DFT results

Task: estimate the r²SCAN+D4 result for RbC (P-62m).
Answer: cell volume 325.8 Å³ and number of atoms in the cell 12

Q: What does DFT-LDA give for Sr4Te3O (Pm-3m)?
A: The cell volume (8 atoms) is 250.4 Å³.

Q: What does revPBE give for Mg2PdZn (P4/mmm)?
A: The cell volume is 69.76 Å³ and the number of atoms in the cell is 4.

Q: What does r²SCAN+rVV10 give for SnRu2Se4 (P1)?
A: The cell volume (77 atoms) is 1485 Å³ and the volume per atom is 19.28 Å³.

Q: What does r²SCAN+rVV10 give for Cs4CeTh3S8 (R-3m)?
A: The cell volume (hexagonal axes) is 1457 Å³, the number of atoms in the cell is 48 and the volume per atom is 30.35 Å³.

Q: What does HISS give for FeGa (Pm-3m)?
A: The cell volume is 28.40 Å³, the number of atoms in the cell is 2 and the volume per atom is 14.20 Å³.

Task: estimate the r²SCAN+rVV10 result for CsNa2I3 (Immm).
Answer: cell volume (Z = 2) 498.1 Å³

Task: estimate the GGA-PBE result for BiTaO4 (Cmc21).
Answer: cell volume (Z = 4) 348.8 Å³ and volume per atom 14.53 Å³

Task: estimate the r²SCAN result for TaNi2 (Fd-3m).
Answer: cell volume 302.6 Å³ and number of atoms in the cell 24

Task: estimate the r²SCAN+rVV10 result for Zr4PbC2 (Cmcm).
Answer: cell volume 489.7 Å³ and number of atoms in the cell 28

Task: estimate the r²SCAN result for ScZrC (Imma).
Answer: cell volume 417.6 Å³, number of atoms in the cell 24 and volume per atom 17.40 Å³

Q: What does PET-OMAD-S (machine-learned potential) give for ZnCu3S4 (P-43m)?
A: The cell volume (Z = 1) is 139.3 Å³.